Computed values

* gamma-Ge3N4 (#227), +1% uniaxial strain along [001]: GW (G₀W₀@HSE06) computed smallest direct gap 3.579 eV
* orthorhombic Ag3AsS4 (#31): HSE06 computed smallest direct gap 1.655 eV
* monoclinic YWN3 (#11): HSE06 computed smallest direct gap 2.337 eV
* orthorhombic Bi3NbO7 (#20), +2.4% biaxial strain in the (010) plane, other dimensions held: evGW0@r2SCAN computed smallest direct gap 3.107 eV
* tetragonal Zn2HgS2Te (#119), at 6 GPa: DD-r2SCANH computed smallest direct gap 1.578 eV
* rhombohedral Ca2STe (#166): HSE06 computed smallest direct gap 3.149 eV
* monoclinic Cd4SeTe3 (#6), -0.5% biaxial strain in the (001) plane: TPSSh computed smallest direct gap 1.251 eV
* rhombohedral KRhSe2 (#160), +3% biaxial strain in the (0001) plane: HSE06 computed smallest direct gap 1.753 eV, energy relative to the unstrained cell 17.03 meV/atom, mean in-plane stress, positive in tension 3.852 GPa